With r2SCAN+rVV10, we obtain for Cd8SbAsP2I4 (C2) a unit cell volume of 1124 Å³ and a number of formula units Z of 2.
Calculations on orthorhombic selenium(IV) oxide (SeO₂) (Pmc2₁) with HSE06+D3 yield a unit cell volume of 178.2 Å³, a number of formula units Z of 4 and a volume per atom of 14.85 Å³.
Calculations on tetragonal intermetallic La₂Rh₄ZnSn₃ (P4̄m2) with r2SCAN yield a cell volume (10 atoms) of 211.2 Å³.
Calculations on tetragonal intermetallic PtBeZn (P4/nmm) with r2SCAN yield a conventional cell volume (6 atoms) of 74.16 Å³.